First-principles data

Q: What does r2SCAN+rVV10 give for KNaIrBr6 in P312?
A: The volume of the unit cell is 285.9 Å³, the number of atoms in the cell is 9 and the volume per atom is 31.77 Å³.

Q: What does Stillinger-Weber (force field) give for ordered Cd$_{0.875}$Hg$_{0.125}$S$_{0.75}$Se$_{0.25}$ in P3m1?
A: The unit cell volume (16 atoms) is 409.2 Å³.

Q: What does r²SCAN give for SrCu$_{4}$As$_{2}$ in R$\bar{3}$m?
A: The unit cell volume (hexagonal axes) is 352.8 Å³ and the number of atoms in the cell is 21.

Task: estimate the PET-OMat-S (machine-learned potential) result for PdNi$_{2}$B in Cmcm.
Answer: unit cell volume 168.2 Å³, number of formula units Z 4 and volume per atom 10.51 Å³

Task: estimate the PBE+D3(BJ) result for CsCaBr$_{3}$ in P6$_{3}$/mmc.
Answer: unit cell volume 370.1 Å³ and number of formula units Z 2

Q: What does r²SCAN give for LuTaN$_{3}$ in Pbam?
A: The volume of the conventional unit cell (Z = 4) is 253.8 Å³ and the volume per atom is 12.69 Å³.

Q: What does BEEF-vdW give for In$_{2}$Se in Cmcm?
A: The unit cell volume (Z = 4) is 369.4 Å³ and the volume per atom is 30.78 Å³.

Task: estimate the AM05 result for Ruddlesden–Popper Sr3Ti2O7 in I4/mmm.
Answer: volume of the unit cell 307.0 Å³, number of atoms in the cell 24 and volume per atom 12.79 Å³